Compound; Symmetry; Functional; Optical reflectivity R at 450 nm [%]; Optical reflectivity R at 550 nm [%]; Optical reflectivity R at 633 nm [%]; Optical reflectivity R at 650 nm [%]
La4CNCl2; P2/m; DFT-r2SCAN; 18; 17; 33; 36
La₃Al₂; P4/mbm; DFT-r2SCAN; 58; 56; 58; 58
BaNi2Ge; R-3m; DFT-r2SCAN; 45; 47; 50; 51
CaNb₂Ru₃; P4/mmm; DFT-r2SCAN; 57; 56; 55; 56
Ca₂NiIn₈; P4/mmm; DFT-r2SCAN; 72; 75; 75; 76
Mg₄Pt₂InGe; P-6m2; DFT-r2SCAN; 46; 54; 61; 61
Hf₂AgIn₃; P4/mmm; DFT-r2SCAN; 54; 54; 56; 56
ZrPd4As2; P42/mnm; DFT-r2SCAN; 47; 50; 55; 56